First-principles data

hexagonal Mg3Zn2Ag3 (#189) | HSE06 | density of states within about 0.2 eV of the Fermi level: 0.259 states/eV per atom
cubic W6PtAg (#200), on the lattice of Nb6PtAg | HSE06 | density of states within about 0.2 eV of the Fermi level: 0.768 states/eV per atom
tetragonal Ni8Zn (#139), +2% uniaxial strain along [110] | HSE06 | density of states within about 0.2 eV of the Fermi level: 0.232 states/eV per atom | spin polarisation near the Fermi level: -6.51 % | largest spin moment on one atom: 0.800 μB
Nb3CrC4 (Pm-3m) | r2SCAN | density of states within about 0.2 eV of the Fermi level: 0.307 states/eV per atom | spin polarisation near the Fermi level: 2.55 % | largest spin moment on one atom: 2.350 μB
CuFeBi (P4/nmm), +1.6% uniaxial strain along [001] | HISS | density of states within about 0.2 eV of the Fermi level: 0.214 states/eV per atom | spin polarisation near the Fermi level: 20.50 % | largest spin moment on one atom: 3.053 μB
cubic Mg2Y6N (#225), -0.8% biaxial strain in the (001) plane | r2SCAN+SOC | density of states within about 0.2 eV of the Fermi level: 0.805 states/eV per atom | energy relative to the unstrained cell: 1.197 meV/atom | mean in-plane stress, positive in tension: -0.837 GPa
hexagonal TiCrP (#189), +2.4% biaxial strain in the (0001) plane, other dimensions held | HSE06 | density of states within about 0.2 eV of the Fermi level: 0.299 states/eV per atom | energy relative to the unstrained cell: 24.18 meV/atom | mean in-plane stress, positive in tension: 12.20 GPa
cubic TaMo (#227) | rev-vdW-DF2 | density of states within about 0.2 eV of the Fermi level: 0.708 states/eV per atom | shear modulus (Hill average): 71.97 GPa | Young's modulus (Hill average): 195.7 GPa | elastic constant C11: 365.9 GPa | elastic constant C12: 165.8 GPa | elastic constant C44: 57.58 GPa
monoclinic ZrTaW2C4 (0 1 0) surface (#11), 6.2 Å film | r2SCAN+D3(BJ)+SOC | density of states within about 0.2 eV of the Fermi level: 0.356 states/eV per atom
trigonal Cr5W4 (#164), on the lattice of V5W4 | r2SCAN | density of states within about 0.2 eV of the Fermi level: 0.597 states/eV per atom
monoclinic ordered Ta0.5Nb0.5 (#11) | HSEsol | density of states within about 0.2 eV of the Fermi level: 1.048 states/eV per atom | mean Fermi velocity: 4.659 10⁵ m/s
rhombohedral BaNbP2 (#166) | HSE06 | density of states within about 0.2 eV of the Fermi level: 0.508 states/eV per atom | mean Fermi velocity: 4.570 10⁵ m/s | shear modulus (Hill average): 53.94 GPa | Young's modulus (Hill average): 134.7 GPa | elastic constant C11: 145.0 GPa | elastic constant C12: 43.84 GPa
tetragonal Au3InSb2 (#139) | r2SCAN | density of states within about 0.2 eV of the Fermi level: 0.383 states/eV per atom
B2 NiMn (Pm-3m), +3% uniaxial strain along [111] | r2SCAN+rVV10 | density of states within about 0.2 eV of the Fermi level: 0.529 states/eV per atom | mean Fermi velocity: 4.213 10⁵ m/s | spin polarisation near the Fermi level: -39.49 % | largest spin moment on one atom: 3.875 μB | energy relative to the unstrained cell: 9.821 meV/atom | uniaxial stress, positive in tension: 8.305 GPa
Sr2Sc (I4/mmm) | rSCAN (remark: doubtful) | density of states within about 0.2 eV of the Fermi level: 1.594 states/eV per atom
orthorhombic Ir2Pt (#71) | BEEF-vdW | density of states within about 0.2 eV of the Fermi level: 1.371 states/eV per atom | mean Fermi velocity: 4.130 10⁵ m/s
ZnYAl4 (Immm) | HSEsol+SOC | density of states within about 0.2 eV of the Fermi level: 0.272 states/eV per atom
rhombohedral Ag2Au5 (#166) | HISS+SOC | density of states within about 0.2 eV of the Fermi level: 0.231 states/eV per atom
MoAg (P21/m) | HSE06 | density of states within about 0.2 eV of the Fermi level: 0.372 states/eV per atom
hexagonal Ti4PdInC2 (#187), on the lattice of Ti4CuInC2 | HSE06 | density of states within about 0.2 eV of the Fermi level: 0.523 states/eV per atom
IrCo2Ni2Al5 (P4mm), (110) surface, 4.1 Å film | PBEsol (remark: doubtful) | density of states within about 0.2 eV of the Fermi level: 0.813 states/eV per atom
rhombohedral Cd4SnTe5 (#166) | PBEsol | density of states within about 0.2 eV of the Fermi level: 0.188 states/eV per atom
hexagonal TiCu3 (#194) | optB86b-vdW | density of states within about 0.2 eV of the Fermi level: 1.016 states/eV per atom
VPt4Si5 (P3m1), +1.6% biaxial strain in the (0001) plane | r2SCAN+SOC | density of states within about 0.2 eV of the Fermi level: 0.338 states/eV per atom | energy relative to the unstrained cell: 7.927 meV/atom | mean in-plane stress, positive in tension: 4.907 GPa
tetragonal W2B (#140), +4.5% uniaxial strain along [100] | r2SCAN | density of states within about 0.2 eV of the Fermi level: 0.529 states/eV per atom | energy relative to the unstrained cell: 30.71 meV/atom | uniaxial stress, positive in tension: 17.12 GPa
tetragonal Pt5AgSi (#123) | MS-PBEl | density of states within about 0.2 eV of the Fermi level: 0.757 states/eV per atom
tetragonal Zr8Bi (0 0 1) surface (#139), 6.3 Å film | PBEsol | density of states within about 0.2 eV of the Fermi level: 1.359 states/eV per atom
Sc3As2Se (P-3m1) | PBEsol | density of states within about 0.2 eV of the Fermi level: 0.286 states/eV per atom | shear modulus (Hill average): 58.71 GPa | Young's modulus (Hill average): 144.7 GPa | elastic constant C11: 164.6 GPa | elastic constant C12: 46.63 GPa | elastic constant C13: 60.44 GPa
trigonal PdAs2O6 (#162), -1% biaxial strain in the (10-10) plane | r2SCAN | density of states within about 0.2 eV of the Fermi level: 0.437 states/eV per atom | energy relative to the unstrained cell: 1.880 meV/atom | mean in-plane stress, positive in tension: -2.543 GPa
orthorhombic Ba3Pd2Cd2 (#71), on the lattice of Ba3Pd2Zn2 | LDA | density of states within about 0.2 eV of the Fermi level: 0.529 states/eV per atom
hexagonal La2PtAs2 (#194), +3% biaxial strain in the (0001) plane | N12 | density of states within about 0.2 eV of the Fermi level: 0.083 states/eV per atom | energy relative to the unstrained cell: 22.91 meV/atom | mean in-plane stress, positive in tension: 4.970 GPa
hexagonal RhZn2Al6 (#189) | HISS (remark: doubtful) | density of states within about 0.2 eV of the Fermi level: 0.258 states/eV per atom